Computed values

tetragonal VMnCuS4 (No. 112) by r²SCAN -> cell volume per atom 25.2 A^3/atom